Calculated properties

Crystal & Space group & Functional & Remark & Magnetic moment per formula unit [μB] \\
\hline
Mn$_{3}$C$_{2}$ & R-3c & DFT (LDA) & - & 5.24 \\
Mo4Rh8Co3Ni & Cm & DFT (r2SCAN) & another spin order may be lower & 4.66 \\